DFT-r2SCAN run on CuLi2Sr (Cmcm, no. 63) finished: Hill shear modulus = 12.44 GPa, VRH Young's modulus = 31.40 GPa, polycrystalline Poisson's ratio ν (Hill average) = 0.262, isotropic aggregate VP = 3.705 km s⁻¹, transverse acoustic velocity vT in polycrystalline form = 2.106 km s⁻¹, Debye temperature from elastic constants = 240.2 K
r²SCAN with HSE06 band edges run on monoclinic wolframite scandium niobate, F-on-O substitution (F(O)), 4g site at (0.28, 0.39, 0.06) (remark: further charges may be stable) finished: unpaired electron count at charge +1 = 0.00, unpaired electron count at charge 0 = 1
DFT-r2SCAN run on BiPdMg3 (P2_1/m, no. 11) finished: formation energy from the elements = -0.4 eV atom⁻¹
DFT-r2SCAN run on FrCuS2O8 (P-1, no. 2) finished: energy above the convex hull = 31 meV/atom, D_calc = 4.26 g/cc, spin-orbit-corrected formation energy per atom = -1.394 eV atom⁻¹
DFT-r2SCAN run on TlAl3B4O12 (R32, no. 155) finished: n-type DOS effective mass = 0.54 m0, effective density of states at the conduction band edge at room temperature = 9.9e+18 per cm³, effective hole mass = 8.2 m0, valence band DOS mass = 24 m0, effective DOS Nv (T = 300 K) = 3e+21 per cm³, energy separation ΔE to the next valence band = 0.15 eV
DFT-HSE06 run on Ca3Li4Si2N6 (C2/m, no. 12), P-on-N substitution (P(N)) (4-fold site), substituted fraction x = 1/12 (remark: doubtful: it includes the strain energy of another functional's geometry) finished: substitution energy = 1.7 eV
DFT-HSE06 run on RuTaSr2O6 (Fm-3m, no. 225), Bi-on-Ta substitution (Bi(Ta)), substituted fraction x = 1/4 finished: total spin magnetic moment of the cell = 5.998 μB, maximum local spin moment = 1.518 μB
DFT-r2SCAN run on GaCuZr4 (P4/mcc, no. 124) finished: plasma frequency ωp = 2.92 eV, vF,rms = 2.59 ×10⁵ m/s, product of electrical resistivity ρ and carrier mean free path λ = 16.8 ×10⁻¹⁶ Ω m², ħω_p,min = 2.49 eV, maximum Drude plasma frequency = 3.63 eV, ρλ product along the best axis = 11.7 ×10⁻¹⁶ Ω m²